PBEsol+DMFT predicts that TiPtCuIn in F-43m (on the lattice of TiNiCuIn) has an electronic heat capacity coefficient γ of 4.208 mJ/(mol K²).

PBEsol+DMFT predicts that Ni7Pd9 in I4/mmm, #139 has an electronic heat capacity coefficient γ of 214.4 mJ/(mol K²).